Calculated properties

When LiAgSe (Pmn21) is calculated with r2SCAN, the number of electrons in occupied 4d states per Ag atom is 9.9, the occupied Ag 4d band center relative to the valence band maximum is -3.85 eV, the number of electrons in occupied 4p states per Se atom is 5.2 and the occupied Se 4p band center relative to the valence band maximum is -2.80 eV. We ran r2SCAN on BaCa2MgZn4 (R-3m) and found that its number of electrons in occupied 5p states per Ba atom is 6.0, its band center ε_5p − E_F of occupied Ba states is -14.04 eV, its number of electrons in occupied 3d states per Zn atom is 10 and its band center ε_3d − E_F of occupied Zn states is -7.32 eV. When Ba2BeZrS5 (Cmc21) is calculated with r2SCAN+rVV10, the number of electrons in occupied 5p states per Ba atom is 6.0, the occupied Ba 5p band center relative to the valence band maximum is -11.77 eV, the number of electrons in occupied 4d states per Zr atom is 2.5, the number of electrons in occupied 3p states per S atom is 5.0 and the occupied S 3p band center relative to the valence band maximum is -1.89 eV. When Ta4SnGeC2 (P-6m2) is calculated with r2SCAN, the number of electrons in occupied 4s states per Ge atom is 1.4, the band center ε_4s − E_F of occupied Ge states is -9.31 eV, the number of electrons in occupied 4p states per Ge atom is 2.9, the band center ε_4p − E_F of occupied Ge states is -3.52 eV, the number of electrons in occupied 2p states per C atom is 3.3 and the band center ε_2p − E_F of occupied C states is -5.32 eV. When RaPo (Fm-3m) is calculated with r2SCAN+rVV10, the number of electrons in occupied 6p states per Po atom is 5.4 and the occupied Po 6p band center relative to the valence band maximum is -0.87 eV. When MgRuIn (Cmcm) is calculated with r2SCAN, the number of electrons in occupied 4d states per Ru atom is 7.8, the band center ε_4d − E_F of occupied Ru states is -1.45 eV, the number of electrons in occupied 5s states per In atom is 1.2, the band center ε_5s − E_F of occupied In states is -6.04 eV, the number of electrons in occupied 5p states per In atom is 2.5 and the band center ε_5p − E_F of occupied In states is -3.03 eV. When K2AgPbF6 (P21/c) is calculated with r2SCAN, the number of electrons in occupied 6p states per Pb atom is 0.7, the band center ε_6p − E_F of occupied Pb states is -4.86 eV, the number of electrons in occupied 2p states per F atom is 5.7 and the band center ε_2p − E_F of occupied F states is -3.90 eV. When Sr2PdRhO6 (C2/m) is calculated with r2SCAN, the number of electrons in occupied 4d states per Pd atom is 8.0, the occupied Pd 4d band center relative to the valence band maximum is -4.01 eV, the number of electrons in occupied 4d states per Rh atom is 6.9, the occupied Rh 4d band center relative to the valence band maximum is -3.74 eV, the number of electrons in occupied 2p states per O atom is 5.0 and the occupied O 2p band center relative to the valence band maximum is -3.09 eV. When C18H14N2O4Zn (C2/c) is calculated with r2SCAN+rVV10, the number of electrons in occupied 2p states per N atom is 3.7, the occupied N 2p band center relative to the valence band maximum is -4.63 eV, the number of electrons in occupied 1s states per H atom is 0.7, the occupied H 1s band center relative to the valence band maximum is -5.65 eV, the number of electrons in occupied 3d states per Zn atom is 9.9 and the occupied Zn 3d band center relative to the valence band maximum is -4.32 eV. We ran r2SCAN on MgNi15Sn4 (P4/mmm) and found that its number of electrons in occupied 3d states per Ni atom is 8.9, its band center ε_3d − E_F of occupied Ni states is -1.77 eV, its number of electrons in occupied 5s states per Sn atom is 1.5, its band center ε_5s − E_F of occupied Sn states is -8.50 eV, its number of electrons in occupied 5p states per Sn atom is 3.0 and its band center ε_5p − E_F of occupied Sn states is -4.54 eV. We ran r2SCAN+U on Li6CoCl8 Suzuki phase and found that its number of electrons in occupied 3d states per Co atom is 7.2, its occupied Co 3d band center relative to the valence band maximum is -2.78 eV, its number of electrons in occupied 3p states per Cl atom is 5.7 and its occupied Cl 3p band center relative to the valence band maximum is -1.90 eV. When Mn15O20Br6 (Fm-3m) is calculated with r2SCAN+U, the number of electrons in occupied 3d states per Mn atom is 4.9, the occupied Mn 3d band center relative to the valence band maximum is -4.06 eV, the number of electrons in occupied 2p states per O atom is 5.0, the occupied O 2p band center relative to the valence band maximum is -3.95 eV, the number of electrons in occupied 4p states per Br atom is 5.5 and the occupied Br 4p band center relative to the valence band maximum is -2.08 eV. When La3InSn6 (Cmmm) is calculated with r2SCAN, the number of electrons in occupied 5p states per In atom is 1.7, the band center ε_5p − E_F of occupied In states is -3.02 eV, the number of electrons in occupied 5s states per Sn atom is 1.4, the band center ε_5s − E_F of occupied Sn states is -6.99 eV, the number of electrons in occupied 5p states per Sn atom is 2.5 and the band center ε_5p − E_F of occupied Sn states is -2.21 eV. When Li2TaNbIr2Al2 (P-4m2) is calculated with r2SCAN, the number of electrons in occupied 3p states per Al atom is 2.6 and the occupied Al 3p band center relative to the valence band maximum is -3.01 eV. When BaEuAg2Se2F2 (P4mm) is calculated with r2SCAN, the number of electrons in occupied 4f states per Eu atom is 6.8, the band center ε_4f − E_F of occupied Eu states is -0.12 eV, the number of electrons in occupied 4p states per Se atom is 4.9, the band center ε_4p − E_F of occupied Se states is -3.99 eV, the number of electrons in occupied 2p states per F atom is 5.6 and the band center ε_2p − E_F of occupied F states is -6.99 eV. We ran r2SCAN+rVV10 on KCuTe (P63/mmc) and found that its number of electrons in occupied 3p states per K atom is 6.0, its occupied K 3p band center relative to the valence band maximum is -14.78 eV, its number of electrons in occupied 3d states per Cu atom is 9.9, its occupied Cu 3d band center relative to the valence band maximum is -2.52 eV, its number of electrons in occupied 5s states per Te atom is 1.8 and its occupied Te 5s band center relative to the valence band maximum is -11.58 eV. We ran r2SCAN+rVV10 on In2Te2S (I41md) and found that its number of electrons in occupied 5s states per In atom is 1.1, its occupied In 5s band center relative to the valence band maximum is -5.98 eV, its number of electrons in occupied 5p states per In atom is 1.6, its number of electrons in occupied 5s states per Te atom is 1.7, its occupied Te 5s band center relative to the valence band maximum is -10.73 eV and its number of electrons in occupied 5p states per Te atom is 4.3. We ran r2SCAN on LaYPt10 (Pmmm) and found that its number of electrons in occupied 5d states per Pt atom is 8.9 and its band center ε_5d − E_F of occupied Pt states is -3.42 eV. When BaLa2O4 (Cmcm) is calculated with r2SCAN, the number of electrons in occupied 5p states per Ba atom is 5.9, the occupied Ba 5p band center relative to the valence band maximum is -10.71 eV, the number of electrons in occupied 5d states per La atom is 1.2, the occupied La 5d band center relative to the valence band maximum is -1.65 eV, the number of electrons in occupied 4f states per La atom is 0.2 and the occupied La 4f band center relative to the valence band maximum is -0.81 eV. We ran r2SCAN+U on La2MnCrO6 (P-1) and found that its number of electrons in occupied 3d states per Cr atom is 4.1, its occupied Cr 3d band center relative to the valence band maximum is -2.52 eV, its number of electrons in occupied 2p states per O atom is 4.9 and its occupied O 2p band center relative to the valence band maximum is -3.42 eV. When La3Mg5 (Cmmm) is calculated with r2SCAN, the number of electrons in occupied 5d states per La atom is 3.0, the band center ε_5d − E_F of occupied La states is -1.11 eV, the number of electrons in occupied 4f states per La atom is 0.1 and the band center ε_4f − E_F of occupied La states is -0.64 eV. We ran r2SCAN+rVV10 on BiInS2 (P2) and found that its number of electrons in occupied 5p states per In atom is 1.6, its number of electrons in occupied 3p states per S atom is 4.7 and its band center ε_3p − E_F of occupied S states is -3.12 eV. We ran r2SCAN on TaPd5As (P4/mmm) and found that its number of electrons in occupied 5d states per Ta atom is 3.6, its band center ε_5d − E_F of occupied Ta states is -3.89 eV, its number of electrons in occupied 4d states per Pd atom is 9.2, its band center ε_4d − E_F of occupied Pd states is -4.01 eV, its number of electrons in occupied 4s states per As atom is 1.6 and its band center ε_4s − E_F of occupied As states is -12.18 eV. When AgAlMo2O8 (C2/c) is calculated with r2SCAN, the number of electrons in occupied 2p states per O atom is 4.8 and the occupied O 2p band center relative to the valence band maximum is -3.19 eV. When Mn3PdPt12 (P4/mmm) is calculated with r2SCAN, the number of electrons in occupied 3d states per Mn atom is 5.5, the band center ε_3d − E_F of occupied Mn states is -2.86 eV, the number of electrons in occupied 4d states per Pd atom is 9.3, the band center ε_4d − E_F of occupied Pd states is -2.72 eV, the number of electrons in occupied 5d states per Pt atom is 9.0 and the band center ε_5d − E_F of occupied Pt states is -3.42 eV. When MoTe3 (P21/c) is calculated with r2SCAN+rVV10, the number of electrons in occupied 4d states per Mo atom is 5.4, the occupied Mo 4d band center relative to the valence band maximum is -2.20 eV, the number of electrons in occupied 5s states per Te atom is 1.8, the occupied Te 5s band center relative to the valence band maximum is -11.41 eV, the number of electrons in occupied 5p states per Te atom is 4.1 and the occupied Te 5p band center relative to the valence band maximum is -3.13 eV. We ran r2SCAN+rVV10 on C14H15NO5 (P1) and found that its number of electrons in occupied 2p states per C atom is 2.7, its occupied C 2p band center relative to the valence band maximum is -5.29 eV, its number of electrons in occupied 1s states per H atom is 0.6, its occupied H 1s band center relative to the valence band maximum is -5.82 eV, its number of electrons in occupied 2p states per O atom is 4.6 and its occupied O 2p band center relative to the valence band maximum is -4.01 eV. We ran r2SCAN on LaMg6Ag2 (P4/mmm) and found that its number of electrons in occupied 5d states per La atom is 2.4, its band center ε_5d − E_F of occupied La states is -1.59 eV, its number of electrons in occupied 4f states per La atom is 0.1, its band center ε_4f − E_F of occupied La states is -1.31 eV, its number of electrons in occupied 4d states per Ag atom is 9.8 and its band center ε_4d − E_F of occupied Ag states is -5.20 eV. We ran r2SCAN on LuAuSn (F-43m) and found that its number of electrons in occupied 5d states per Lu atom is 2.2, its occupied Lu 5d band center relative to the valence band maximum is -3.23 eV, its number of electrons in occupied 4f states per Lu atom is 14, its occupied Lu 4f band center relative to the valence band maximum is -5.56 eV, its number of electrons in occupied 5d states per Au atom is 9.5 and its occupied Au 5d band center relative to the valence band maximum is -5.86 eV. When Tl3ThF7 (Cm) is calculated with r2SCAN, the number of electrons in occupied 5f states per Th atom is 0.6, the occupied Th 5f band center relative to the valence band maximum is -2.50 eV, the number of electrons in occupied 2p states per F atom is 5.5 and the occupied F 2p band center relative to the valence band maximum is -2.51 eV. We ran r2SCAN on RhPtSn (P63/mmc) and found that its number of electrons in occupied 4d states per Rh atom is 8.5, its band center ε_4d − E_F of occupied Rh states is -2.44 eV, its number of electrons in occupied 5d states per Pt atom is 9.1, its band center ε_5d − E_F of occupied Pt states is -3.20 eV, its number of electrons in occupied 5s states per Sn atom is 1.3 and its band center ε_5s − E_F of occupied Sn states is -8.52 eV. We ran r2SCAN on Nb4W3 (Cm) and found that its number of electrons in occupied 4d states per Nb atom is 4.3, its band center ε_4d − E_F of occupied Nb states is -1.92 eV, its number of electrons in occupied 5d states per W atom is 4.9 and its band center ε_5d − E_F of occupied W states is -2.16 eV.